DFT results

## glassy Se60S29Ag11
r2SCAN with HSE06's shift results
remark: a learned potential made the glass; this method failed a lab check: Tauc gap, between like materials
calculated Tauc band gap: 0.947 eV

## CsRbCdGe (space group Amm2)
DFT (r2SCAN) results
volume per atom: 39.7 Å³ per atom

## GdSi in contact with Si (001), with Pd segregation
DFT (r2SCAN) results
interfacial energy σ: 0.56 J/m²

## InGe2Te3 (space group Immm), (001)-plane biaxial strain: +3%
DFT (r2SCAN) results
cell parameter a: 4.416 Å
b-axis lattice constant: 6.187 Å
unit-cell edge length c: 12.67 Å
ρ: 6.169 g/cm³
average nearest-neighbor distance: 3.023 Å
shortest Ge–X distance (X in the first shell): 2.999 Å

## SrMg11Cu (space group C2/m)
DFT (r2SCAN) results
real part of the dielectric function at 633 nm: -24
absorptive part ε2 of the complex permittivity for 633 nm light: 15

## Pb2SBr2 (space group R-3m)
hybrid DFT (HSE06) results
calculated bandgap: 2.10 eV

## In5SnSb3Te (space group C2221), temperature: 300
Boltzmann equation in r2SCAN+rVV10 results
average lattice thermal conductivity at room temperature from the Boltzmann transport equation with r2SCAN: 5.07 W m-1 K-1
κ_lat along the lowest-conductivity axis (T = 300 K, r2SCAN+rVV10): 4.37 W m-1 K-1
lattice thermal conductivity anisotropy κ_max/κ_min at room temperature (dispersion-corrected r2SCAN): 1.28
r2SCAN+vdW average phonon linewidth-to-frequency ratio at room temperature: 1.4 %

## brannerite-type zinc metavanadate, Zn_V defect
hybrid DFT (HSE06) results
trap level Et − Ev (+/0): 0.30 eV
trap depth Ec − Et (+/0): 3.52 eV